Simulation summary

We ran DD-RSH-CAM on ordered Cd$_{0.75}$Mg$_{0.25}$S$_{0.5}$Te$_{0.5}$ in Pmm2 (+1.6% biaxial strain in the (100) plane, other dimensions held) and found that its computed energy band gap is 1.8 eV. We ran HSE06 on Fe on Mg's site in orthorhombic MgGeN2 in Pna21 and found that its (0/+) defect level above the top of the valence band is 1.88 eV and its (0/+) defect level below the bottom of the conduction band is 2.26 eV.